DFT results

Within HSE06+BSE, As1 F8 P1 Tl2 (#5) is found to have a binding energy E_b of the lowest-energy direct exciton of 1.061 eV, an energy of the first bright exciton of 4.184 eV and a n(589 nm) with excitonic effects of 1.833.

Within G0W0+BSE, C10H6B2F4N4 (#12) (external pressure of 6 GPa) is found to have a binding energy E_b of the lowest-energy direct exciton of 0.993 eV, an energy of the first bright exciton of 5.136 eV and a n(589 nm) with excitonic effects of 1.826.

zircon-type HfSiO4 (+1.5% strain applied along the [001] axis) was studied in HSE06+BSE, where its binding energy E_b of the lowest-energy direct exciton equals 1.003 eV, its energy of the first bright exciton equals 6.606 eV and its n(589 nm) with excitonic effects equals 2.017.

O2 Si1 (#40) (external pressure of 4 GPa) was studied in HSE06+BSE, where its binding energy E_b of the lowest-energy direct exciton equals 1.283 eV and its n(589 nm) with excitonic effects equals 1.568. Measurements on O2 Si1 (phase not stated) at ambient pressure find a refractive index of 1.55 (mean index). Measurements on O2 Si1 (α-quartz, P3121) at ambient pressure find an exciton binding energy of 0.6 eV (single crystal, approximate, absorption edge minus first exciton peak).

Cl (#64) (+0.75% strain applied along the [100] axis) was studied in G0W0+BSE, where its binding energy E_b of the lowest-energy direct exciton equals 3.401 eV, its energy of the first bright exciton equals 5.901 eV and its n(589 nm) with excitonic effects equals 1.612.

Within HSE06+BSE, O8 Ti1 Zr3 (#215) (biaxial ε_∥ = +0.8%, (001) plane) is found to have a binding energy E_b of the lowest-energy direct exciton of 0.587 eV, an energy of the first bright exciton of 4.549 eV and a n(589 nm) with excitonic effects of 2.362.

Within HSE06+BSE, Br3 F1 (#36) (external pressure of 4 GPa) is found to have a binding energy E_b of the lowest-energy direct exciton of 0.957 eV.

Within HSE06+BSE, ScCsTe2O8 (P-3m1) (on the lattice of ScCsSe2O8) is found to have a binding energy E_b of the lowest-energy direct exciton of 1.809 eV, an energy of the first bright exciton of 3.056 eV and a n(589 nm) with excitonic effects of 1.829.

wolframite-type GaTaO4 (P2/c) (+1% biaxial strain in the (001) plane) was studied in HSE06+BSE (remark: doubtful: the k-points may have missed a band edge, or a crossing of bands), where its binding energy E_b of the lowest-energy direct exciton equals 0.569 eV.

F6 K1 Ta1 (#225) was studied in HSE06+BSE, where its binding energy E_b of the lowest-energy direct exciton equals 4.854 eV, its energy of the first bright exciton equals 4.559 eV and its n(589 nm) with excitonic effects equals 1.404.

Within G0W0+BSE, N9 Sb1 (#148) (external pressure of 0.5 GPa) is found to have a binding energy E_b of the lowest-energy direct exciton of 1.296 eV, an optical reflectivity at a wavelength of 589 nm of 10.42 % and a n(589 nm) of 1.953.

Within HSE06+BSE, Br1 H3 Si1 (#36) is found to have a binding energy E_b of the lowest-energy direct exciton of 1.981 eV, an energy of the first bright exciton of 4.178 eV and a n(589 nm) with excitonic effects of 1.816.